| Compound | Case | Functional | Entropy at 298.15 K [J/(mol K)] | experimental value |
|---|---|---|---|---|
| AlB2-type NbB₂ | 2 GPa | PBEsol | 38.55 | NbB2 (P6/mmm) at ambient pressure: standard entropy 37.7 J/(mol K) (298 K) |